Simulation summary

Mg2Si [#189] by vdW-DF2 => volume of the conventional unit cell 182.0 Å³, number of atoms in the cell 9, volume per atom 20.23 Å³
ZnSb2O3Cl2 [#62] by optB86b-vdW => volume of the conventional unit cell 614.1 Å³, number of formula units Z 4
CuV3O7 [#148] by PBE+U => volume of the conventional unit cell (hexagonal axes) 772.9 Å³, number of atoms in the cell 66, volume per atom 11.71 Å³
CsNbO3 [#160] by SevenNet-l3i5 (machine-learned potential) => volume of the conventional unit cell (hexagonal axes) 237.5 Å³, number of formula units Z 3
InGa2 [#166] by PBEsol => volume of the conventional unit cell (hexagonal axes) 202.6 Å³, number of atoms in the cell 9
ordered Ge0.5Si0.5O2 [#20] by SevenNet-l3i5 (machine-learned potential) => volume of the conventional unit cell (24 atoms) 369.4 Å³
LuScIn2N4 [#65] by TM => volume of the conventional unit cell (16 atoms) 201.7 Å³
Y5ZrSb6 [#12] by r²SCAN+rVV10 => volume of the conventional unit cell (24 atoms) 684.5 Å³
CrB-type YGe by MACE-MPA-0 (machine-learned potential) => volume of the conventional unit cell (8 atoms) 184.2 Å³
Ca2Si [#225] by HISS => volume of the conventional unit cell (12 atoms) 369.4 Å³, volume per atom 30.78 Å³
Tm5Al3 [#140] by r2SCAN => volume of the conventional unit cell 790.4 Å³, number of formula units Z 4
Nb3Pb2 [P4/mbm] by PBEsol => volume of the conventional unit cell 204.1 Å³, number of atoms in the cell 10
Y3Mg7 [#12] by r2SCAN => volume of the conventional unit cell 511.8 Å³, number of formula units Z 2
Rb3Mo2I9 [#160] by r²SCAN+rVV10 => volume of the conventional unit cell (hexagonal axes) 1681 Å³, number of atoms in the cell 42
K3YNi2O6 [Pnnm] by PBE+U => volume of the conventional unit cell 449.3 Å³, number of formula units Z 2
V3Se4 [#12] by r2SCAN => volume of the conventional unit cell 271.5 Å³, number of atoms in the cell 14